DFT results

## SrY<sub>2</sub>O<sub>4</sub> (Cmcm), H<sub>i</sub>
DD-RSH-CAM results
(1+/1-) transition level above the valence band: 5.09 eV
(1+/1-) transition level below the conduction band: 1.08 eV

## alpha-Al<sub>2</sub>O<sub>3</sub>, Zn<sub>Al</sub>
HSE06 results
(1+/0) donor level above the valence band: 0.56 eV
(1+/0) donor level below the conduction band: 7.55 eV
(0/1-) acceptor level above the valence band: 1.02 eV
(0/1-) acceptor level below the conduction band: 7.09 eV